{"formula": "TaW3Se5Te3", "sg": "Pm", "xc": "LDA", "conventional cell volume (Z = 1) [Å³]": 260.4}
{"formula": "sodium vanadium oxide NaVO2", "sg": "P2/c", "xc": "SevenNet-0 (machine-learned potential)", "unit-cell volume [Å³]": 88.80, "number of atoms in the cell": 8}
{"formula": "Sr2CaMgCu4Sb4", "sg": "C2/m", "xc": "r2SCAN", "volume of the unit cell (Z = 2) [Å³]": 569.2}
{"formula": "barium copper oxide BaCu2O2", "sg": "I41/amd", "xc": "optB88-vdW", "unit cell volume [Å³]": 332.7, "number of formula units Z": 4}
{"formula": "C10H8N2S2", "sg": "P21/c", "xc": "rVV10", "volume of the conventional unit cell [Å³]": 463.0, "number of formula units Z": 2, "volume per atom [Å³]": 10.52}
{"formula": "tin niobium chloride SnNbCl6", "sg": "C2/m", "xc": "r2SCAN+rVV10", "volume of the conventional unit cell (16 atoms) [Å³]": 432.0}
{"formula": "NbN", "sg": "P63mc", "xc": "PW91", "cell volume [Å³]": 53.99, "number of formula units Z": 2, "volume per atom [Å³]": 13.50}
{"formula": "Hf2Cr3Pt intermetallic", "sg": "R-3m", "xc": "r2SCAN", "conventional cell volume (hexagonal axes, Z = 3) [Å³]": 273.3, "volume per atom [Å³]": 15.18}
{"formula": "Cd4As2Br3", "sg": "Pa-3", "xc": "PBEsol", "unit cell volume (Z = 8) [Å³]": 2007}
{"formula": "Ti3Cu", "sg": "P4/mmm", "xc": "HSE06", "unit cell volume [Å³]": 63.21, "number of atoms in the cell": 4, "volume per atom [Å³]": 15.80}
{"formula": "CuInO3", "sg": "R3m", "xc": "PBE", "cell volume (hexagonal axes) [Å³]": 179.2, "number of atoms in the cell": 15, "volume per atom [Å³]": 11.95}
{"formula": "yttrium oxide bromide", "sg": "I4/mmm", "xc": "r2SCAN+D4", "unit cell volume [Å³]": 278.9, "number of formula units Z": 4}
{"formula": "barium ruthenium iodide BaRuI6", "sg": "P-1", "xc": "r2SCAN", "volume of the unit cell (Z = 8) [Å³]": 2782}
{"formula": "hafnium titanium sulfide HfTiS4", "sg": "Imma", "xc": "MACE-MPA-0 (machine-learned potential)", "cell volume V [Å³]": 521.1, "number of formula units Z": 4}
{"formula": "γ-zirconium monohydride", "xc": "PBEsol", "unit cell volume (Z = 2) [Å³]": 50.84}
{"formula": "gold nickel oxide AuNiO2", "sg": "C2/c", "xc": "PBEsol", "remark": "doubtful", "conventional cell volume (Z = 4) [Å³]": 182.2}